Simulation summary

Cu2TiO3(SeO3) in #57; r2SCAN+rVV10; formation enthalpy: -1.54 eV/atom
Li5InSe4 in #11; r2SCAN+rVV10; formation enthalpy: -1.23 eV/atom